{"formula": "hexagonal ZrO", "xc": "PET-MAD-S 1.6 (machine-learned potential)", "volume of the unit cell [Å³]": 77.84, "number of formula units Z": 3}
{"formula": "Lu2CI2", "sg": "R-3m", "xc": "r2SCAN+D4", "volume of the unit cell (hexagonal axes) [Å³]": 383.9, "number of formula units Z": 3}
{"formula": "MgGe2S2", "sg": "P-3m1", "xc": "DFT (r2SCAN)", "volume of the unit cell [Å³]": 107.6, "number of formula units Z": 1}
{"formula": "B3N2As", "sg": "I-4m2", "xc": "DFT (r2SCAN)", "volume of the unit cell [Å³]": 98.35, "number of formula units Z": 2}
{"formula": "NaRhO2", "sg": "Fd-3m", "xc": "revPBE", "volume of the unit cell [Å³]": 731.0, "number of formula units Z": 16}
{"formula": "rhombohedral Al4C3", "sg": "R-3m", "xc": "DFT (r2SCAN)", "volume of the unit cell (hexagonal axes) [Å³]": 240.7, "number of atoms in the cell": 21}
{"formula": "BaSc2B2O7", "sg": "Cmcm", "xc": "SevenNet-l3i5 (machine-learned potential)", "volume of the unit cell [Å³]": 671.6, "number of atoms in the cell": 48}
{"formula": "CuHg2AlSe4", "sg": "I-4", "xc": "r2SCAN+rVV10", "volume of the unit cell [Å³]": 397.4, "number of atoms in the cell": 16}